Crystal & Symmetry & Theory & Result \\
\hline
Cu$_2$CdSiSe$_4$ & I$\bar{4}$2m, no. 121 & r²SCAN & mean Bader charge (Cu) 0.42 e; mean Bader charge (Cd) 0.82 e; mean Bader charge (Si) 2.09 e; mean Bader charge (Se) -0.94 e \\
BaAgZnGe$_2$ & I$\bar{4}$m2, no. 119 & r²SCAN & mean Bader charge (Ba) 1.25 e; mean Bader charge (Ag) -0.28 e; mean Bader charge (Zn) 0.17 e; mean Bader charge (Ge) -0.57 e \\
Tl3Mn2VTe6 & C2/m & r²SCAN+rVV10 & mean Bader charge (Tl) 0.44 e; mean Bader charge (Mn) 0.95 e; mean Bader charge (V) 1.14 e; mean Bader charge (Te) -0.73 e \\
gadolinium oxybromide (GdOBr) & P4/nmm, no. 129 & r²SCAN+rVV10 & mean Bader charge (Gd) 2.10 e; mean Bader charge (O) -1.35 e; mean Bader charge (Br) -0.75 e \\
C26H28CoN2O10 & P-1 & r²SCAN+rVV10 & mean Bader charge (N) -1.33 e; mean Bader charge (H) 0.23 e; mean Bader charge (Co) 1.43 e; mean Bader charge (C) 0.28 e; mean Bader charge (O) -1.25 e \\
RbNa$_3$Ag$_2$Bi$_2$ & Pm, no. 6 & r²SCAN+rVV10 & mean Bader charge (Rb) 0.69 e; mean Bader charge (Na) 0.80 e; mean Bader charge (Ag) -0.34 e; mean Bader charge (Bi) -1.21 e \\
Mg3P2 & R-3c & r²SCAN & mean Bader charge (Mg) 1.63 e; mean Bader charge (P) -2.44 e \\
HgPd$_2$PtO$_6$ & Cmmm, no. 65 & r²SCAN & mean Bader charge (Hg) 1.11 e; mean Bader charge (Pd) 1.47 e; mean Bader charge (Pt) 1.11 e; mean Bader charge (O) -0.86 e \\
Fr$_2$CaSnCl$_6$ & Fm$\bar{3}$m, no. 225 & r²SCAN+rVV10 & mean Bader charge (Fr) 0.89 e; mean Bader charge (Ca) 1.58 e; mean Bader charge (Sn) 1.37 e; mean Bader charge (Cl) -0.79 e \\
CuFeTeO$_6$ & P4$_2$nm, no. 102 & r²SCAN+U & mean Bader charge (Cu) 1.50 e; mean Bader charge (Fe) 2.01 e; mean Bader charge (Te) 3.43 e; mean Bader charge (O) -1.16 e \\
SrCuMnTe3 & Cmcm & r²SCAN+rVV10 & mean Bader charge (Sr) 1.47 e; mean Bader charge (Cu) 0.17 e; mean Bader charge (Mn) 1.00 e; mean Bader charge (Te) -0.88 e \\
RhPt$_4$B$_3$ & Cc, no. 9 & r²SCAN & mean Bader charge (Rh) -0.07 e; mean Bader charge (Pt) -0.27 e; mean Bader charge (B) 0.38 e \\
germanium monosulfide (GeS) & Pmma, no. 51 & r²SCAN+rVV10 & mean Bader charge (Ge) 0.73 e; mean Bader charge (S) -0.73 e \\
Ti$_2$Te$_3$ & P$\bar{3}$1c, no. 163 & r²SCAN+rVV10 & mean Bader charge (Ti) 1.38 e; mean Bader charge (Te) -0.92 e \\
SrBiCuOSe$_2$ & P2$_1$/m, no. 11 & r²SCAN & mean Bader charge (Sr) 1.59 e; mean Bader charge (Bi) 1.33 e; mean Bader charge (Cu) 0.37 e; mean Bader charge (O) -1.33 e; mean Bader charge (Se) -0.98 e \\
Zr$_6$MnFe & Amm2, no. 38 & r²SCAN & mean Bader charge (Zr) 0.56 e; mean Bader charge (Mn) -1.49 e; mean Bader charge (Fe) -1.89 e \\
MgMnInS4 & Imma & r²SCAN & mean Bader charge (Mg) 1.68 e; mean Bader charge (Mn) 1.38 e; mean Bader charge (In) 1.47 e; mean Bader charge (S) -1.13 e \\
Rb$_2$VCl$_4$F$_2$ & C2/m, no. 12 & r²SCAN+U+rVV10 & mean Bader charge (Rb) 0.88 e; mean Bader charge (V) 2.14 e; mean Bader charge (Cl) -0.65 e; mean Bader charge (F) -0.65 e \\
B2 ScIr & - & r²SCAN & mean Bader charge (Sc) 1.64 e; mean Bader charge (Ir) -1.64 e \\
Y$_2$MgRh$_5$B$_2$ & P4/mbm, no. 127 & r²SCAN & mean Bader charge (Y) 1.69 e; mean Bader charge (Mg) 1.56 e; mean Bader charge (Rh) -0.93 e; mean Bader charge (B) -0.14 e \\
LaIrAsF & P4/nmm & r²SCAN & mean Bader charge (La) 1.84 e; mean Bader charge (Ir) -0.60 e; mean Bader charge (As) -0.38 e; mean Bader charge (F) -0.85 e \\
ScHf$_2$Co$_4$Si$_4$ & Immm, no. 71 & r²SCAN & mean Bader charge (Sc) 1.57 e; mean Bader charge (Hf) 1.65 e; mean Bader charge (Co) -0.61 e; mean Bader charge (Si) -0.61 e \\
Ba2RuCuGa6 & R-3m & r²SCAN & mean Bader charge (Ba) 1.20 e; mean Bader charge (Ru) -0.91 e; mean Bader charge (Cu) -0.50 e; mean Bader charge (Ga) -0.17 e \\
BaSr$_3$Ag & P2$_1$/m, no. 11 & r²SCAN & mean Bader charge (Ba) 0.65 e; mean Bader charge (Sr) 0.56 e; mean Bader charge (Ag) -2.34 e \\
Sr$_3$RhGa$_3$ & C2/m, no. 12 & r²SCAN & mean Bader charge (Sr) 1.28 e; mean Bader charge (Rh) -1.19 e; mean Bader charge (Ga) -0.89 e \\
Ba$_2$Pd$_7$ZnP$_3$ & I$\bar{4}$m2, no. 119 & r²SCAN & mean Bader charge (Ba) 1.29 e; mean Bader charge (Pd) -0.23 e; mean Bader charge (Zn) 0.52 e; mean Bader charge (P) -0.48 e \\
FePtAs$_6$ & C2/m, no. 12 & r²SCAN & mean Bader charge (Fe) 0.28 e; mean Bader charge (Pt) -0.38 e; mean Bader charge (As) 0.02 e \\
Zr$_2$Ti$_2$In & I4/mmm, no. 139 & r²SCAN & mean Bader charge (Zr) 0.29 e; mean Bader charge (In) -0.82 e \\
Sc$_{10}$Sn$_3$Bi$_3$ & P$\bar{6}$2m, no. 189 & r²SCAN & mean Bader charge (Sc) 1.26 e; mean Bader charge (Sn) -2.25 e; mean Bader charge (Bi) -1.96 e \\
Fr$_2$Li$_2$SiO$_4$ & P$\bar{1}$, no. 2 & r²SCAN & mean Bader charge (Fr) 0.84 e; mean Bader charge (Li) 0.89 e; mean Bader charge (Si) 3.27 e; mean Bader charge (O) -1.68 e \\
PdCuAs6 & C2/m & r²SCAN & mean Bader charge (Pd) -0.10 e; mean Bader charge (Cu) 0.28 e; mean Bader charge (As) -0.03 e \\
CsKGeF$_6$ & P312, no. 149 & r²SCAN & mean Bader charge (Cs) 0.96 e; mean Bader charge (K) 0.91 e; mean Bader charge (Ge) 2.79 e; mean Bader charge (F) -0.78 e \\